DFT results

Task: estimate the r2SCAN+rVV10 with HSE06 band edges result for 1L-GeS contacted by PtTe2 (remark: this method failed a lab check: a barrier's change between two contacts, against spectra).
Answer: E_c − E_F at the interface 1.16 eV and E_F − E_v at the interface 1.24 eV

Task: estimate the r2SCAN with hybrid band edges result for amorphous TiO2 on InP (remark: a learned potential made the glass; this method failed its lab check).
Answer: conduction band discontinuity (TiO2 relative to InP) 1.277 eV and valence band discontinuity (hole barrier) 2.055 eV

Q: What does r2SCAN+rVV10 with HSE06 band edges give for an I4/mmm Pt2Si(100)/P-4m2 InGaAs2(100) [zincblende (110)] stack (remark: this method failed a lab check: a barrier's change between two metals on one substrate)?
A: The E_c − E_F at the interface is 0.00 eV and the E_F − E_v at the interface is 0.56 eV.

Task: estimate the r2SCAN+rVV10 with HSE06 band edges result for a P4132 Ta3Al2C(100)/P42/mnm MgSb2O6(001) stack (remark: this method failed a lab check: a barrier's change between two metals on one substrate).
Answer: E_c − E_F at the interface 0.225 eV and E_F − E_v at the interface 3.05 eV

Q: What does r2SCAN+rVV10 with HSE06 band edges give for a P63/mmc WB2(0001)/R-3m MgCN2(01-12) stack (remark: this method failed a lab check: a barrier's change between two metals on one substrate)?
A: The E_c − E_F at the interface is 2.11 eV and the E_F − E_v at the interface is 2.92 eV.

Task: estimate the r2SCAN with HSE06 band edges result for TiB2 on InGaP2(001) (remark: this method failed a lab check: a barrier's change between two contacts on one III–V crystal; this method failed a lab check: a barrier's change between two nitrides or other such compounds on Si or Ge).
Answer: E_c − E_F at the interface 0.73 eV and E_F − E_v at the interface 1.00 eV

Q: What does r2SCAN with HSE06 band edges give for TiNi on diamond(110) (remark: this method failed its lab check)?
A: The E_c − E_F at the interface is 4.26 eV and the E_F − E_v at the interface is 1.04 eV.

Task: estimate the r2SCAN with HSE06 band edges result for MgY on SiGe(100) (remark: this method failed its lab check).
Answer: E_c − E_F at the interface 0.32 eV and E_F − E_v at the interface 0.71 eV

Q: What does r2SCAN+rVV10 with HSE06 band edges give for the SrMoO4(112)–Ru(0001) interface?
A: The E_c − E_F at the interface is 1.00 eV.

Q: What does r2SCAN with HSE06 band edges give for OsB2 on ZnO(000-1) (remark: this method failed its lab check)?
A: The E_c − E_F at the interface is 0.07 eV and the E_F − E_v at the interface is 2.42 eV.

Task: estimate the r2SCAN+rVV10 with HSE06 band edges result for a P4/mmm TiAl(001)/R-3m KLuS2(10-14) stack, lattice match 3 (remark: this method failed a lab check: a barrier's change between two metals on one substrate).
Answer: E_c − E_F at the interface 0.515 eV and E_F − E_v at the interface 2.77 eV

Task: estimate the r2SCAN+rVV10 with HSE06 band edges result for P6/mmm NbAu2(10-10) on P212121 BaSiO3(001) (remark: this method failed a lab check: a barrier's change between two metals on one substrate).
Answer: E_c − E_F at the interface 0.322 eV and E_F − E_v at the interface 6.14 eV

Q: What does r2SCAN with HSE06 band edges give for MgAu on Ge(100) (remark: this method failed its lab check)?
A: The E_c − E_F at the interface is 0.54 eV and the E_F − E_v at the interface is 0.11 eV.

Task: estimate the r2SCAN with HSE06 band edges result for Pt7Cu on AlN(000-1) (remark: this method failed its lab check).
Answer: E_c − E_F at the interface 3.53 eV and E_F − E_v at the interface 2.08 eV

Task: estimate the r2SCAN+rVV10 with HSE06 band edges result for an I4/mmm Mn2Au(001)/P-4m2 CdZnTe2(100) [zincblende (110)] stack (remark: this method failed a lab check: a barrier's change between two metals on one substrate).
Answer: E_c − E_F at the interface 0.195 eV and E_F − E_v at the interface 1.33 eV

Q: What does r2SCAN with HSE06 band edges give for HfN on Si(110) (remark: this method failed a lab check: a barrier's change between two nitrides or other such compounds on Si or Ge)?
A: The E_c − E_F at the interface is 0.355 eV and the E_F − E_v at the interface is 0.764 eV.

Q: What does r2SCAN+rVV10 with HSE06 band edges give for the YOF(0001)–Bi(0001) interface?
A: The E_c − E_F at the interface is 2.88 eV.

Task: estimate the r2SCAN+rVV10 with HSE06 band edges result for the Nb2O5(111)–Au(111) interface.
Answer: E_c − E_F at the interface 0.930 eV

Task: estimate the r2SCAN+rVV10 with HSE06 band edges result for 1L-WS2 contacted by Ru(11-20) (remark: this method failed a lab check: a barrier's change between two contacts, against spectra).
Answer: E_c − E_F at the interface 0.895 eV and E_F − E_v at the interface 1.172 eV

Task: estimate the r2SCAN with HSE06 band edges result for ScSi on Si(100), with segregated Au (remark: this method failed its lab check).
Answer: E_c − E_F at the interface 0.52 eV and E_F − E_v at the interface 0.60 eV

Q: What does r2SCAN with HSE06 band edges give for ZrNi on GaAs(110) (remark: this method failed its lab check)?
A: The E_c − E_F at the interface is 0.62 eV and the E_F − E_v at the interface is 0.61 eV.

Task: estimate the r2SCAN with HSE06 band edges result for Ru2Si on Si(111), with segregated Sb (remark: this method failed its lab check).
Answer: E_c − E_F at the interface 0.49 eV and E_F − E_v at the interface 0.63 eV

Q: What does r2SCAN+rVV10 with HSE06 band edges give for the brookite-type TiO2(001)–Os(0001) interface?
A: The E_c − E_F at the interface is 0.82 eV.

Q: What does r2SCAN+rVV10 with HSE06 band edges give for the LiNbO3(11−20)–Au(001) interface?
A: The E_c − E_F at the interface is 1.07 eV.

Q: What does r2SCAN with HSE06 band edges give for HfMo2 on ZnO(0001) (remark: this method failed its lab check)?
A: The E_c − E_F at the interface is -0.04 eV and the E_F − E_v at the interface is 2.54 eV.

Task: estimate the r2SCAN with HSE06 band edges result for Ni3Sn4 on 6H-SiC(0001) (remark: this method failed its lab check).
Answer: E_c − E_F at the interface 1.09 eV and E_F − E_v at the interface 1.82 eV

Task: estimate the r2SCAN+rVV10 with HSE06 band edges result for a P-3m1 PtSe2(0001)/C2/m Zn2V2O7(021) stack (remark: this method failed a lab check: a barrier's change between two metals on one substrate).
Answer: E_c − E_F at the interface 0.450 eV and E_F − E_v at the interface 3.00 eV

Task: estimate the r2SCAN+rVV10 with HSE06 band edges result for 1L-MoTe2 contacted by graphite (remark: this method failed a lab check: a barrier's change between two contacts, against spectra).
Answer: E_c − E_F at the interface 0.882 eV and E_F − E_v at the interface 0.494 eV

Q: What does r2SCAN+rVV10 with HSE06 band edges give for the Zr-terminated SrZrO3(010)–Cr(110) interface?
A: The E_c − E_F at the interface is 1.37 eV.

Task: estimate the r2SCAN with HSE06 band edges result for ZrCu5 on Si(100) (remark: this method failed its lab check).
Answer: E_c − E_F at the interface 0.26 eV and E_F − E_v at the interface 0.86 eV

Q: What does r2SCAN with hybrid band edges give for the 1L-WSe2/a-Sc0.8Ho0.2O1.09N0.27 interface (remark: a learned potential made the glass; this method failed its lab check; 4f levels left out)?
A: The conduction band discontinuity (Sc0.8Ho0.2O1.09N0.27 relative to WSe2) is 2.282 eV and the valence band discontinuity (hole barrier) is 0.401 eV.

Q: What does r2SCAN with HSE06 band edges give for IrSi on Si(100), with segregated Ga (remark: this method failed its lab check)?
A: The E_c − E_F at the interface is 0.70 eV and the E_F − E_v at the interface is 0.42 eV.